Calculated properties

When Sr$_{2}$Ni$_{3}$Pd$_{3}$Sn (P1) is calculated with r2SCAN+rVV10, the unit cell volume is 164.0 Å³ and the number of atoms in the cell is 9.
When LuCd4O(BO3)3 (Cm) is calculated with optB88-vdW, the volume of the unit cell (36 atoms) is 430.2 Å³.
When LiCa$_{4}$Sb$_{2}$N (I$\bar{4}$m2) is calculated with DFT-r2SCAN, the unit cell volume (Z = 2) is 379.4 Å³.
We ran DFT-HSE06 on AsN$_{9}$ (P2$_{1}$/c) and found that its volume of the unit cell is 736.4 Å³ and its number of formula units Z is 4.
We ran r2SCAN+U on Ca$_{6}$MoO$_{8}$ (Fm$\bar{3}$m) and found that its unit cell volume is 850.2 Å³, its number of atoms in the cell is 60 and its volume per atom is 14.17 Å³.
We ran DFT-r2SCAN on CaSiAs2S6 (C2) and found that its cell volume is 2158 Å³, its number of atoms in the cell is 80 and its volume per atom is 26.98 Å³.
We ran SCAN+rVV10 on Zr$_{3}$Sc$_{3}$Rh$_{4}$In$_{6}$ (Amm2) and found that its volume of the unit cell (32 atoms) is 625.2 Å³.
We ran DFT-PBEsol on ordered Sn$_{0.5}$Ge$_{0.5}$S (R$\bar{3}$m) and found that its unit cell volume (hexagonal axes) is 510.0 Å³ and its number of atoms in the cell is 24.